Computed values

AlMn6Ti4Ge (P-3m1) by DFT (r2SCAN) => D(EF) 0.85 per eV per atom